First-principles data

With r²SCAN+rVV10 and r²SCAN, we obtain for ScAlSe3 (Ama2) a Fröhlich coupling constant α for electrons of 1.55, a binding energy of the electron polaron of 60 meV, an electron polaron effective mass of 1.6 m_e, a hole–LO-phonon Fröhlich coupling α_h of 1.06, a hole polaron binding energy of 40 meV and a polaron mass for holes of 0.67 m_e.
Calculations on Mg on the Al site in Al2Mg2Se5 (P-3m1, #164) (in the growth that favours it most) with r²SCAN+rVV10 with HSE06 band edges (remark: further charges may be stable) yield a defect formation energy at the valence band maximum (q = 0) of 0.16 eV and a defect formation energy at the valence band maximum (q = -1) of 0.73 eV.
Calculations on GaSb(110) covered by KCl(100), coincidence cell 2 with r²SCAN+rVV10 yield an ideal work of separation (W_sep) of 0.154 J m⁻², a shortest nearest-neighbour distance across the interface of 3.66 angstrom and an interfacial dipole shift of -0.266 eV.
Calculations on C on O's site in Ba3Sb2O (Pbam) with DFT-HSE06 (remark: further charges may be stable) yield a trap level E_t − E_v (0/1-) of 0.24 eV and a trap depth E_c − E_t (0/1-) of 0.71 eV.